formula & space group & method & unit cell volume (hexagonal axes) [Å³] & number of formula units Z \\
\hline
K2TaNbO6 & R3m & PBE & 395.3 & 3 \\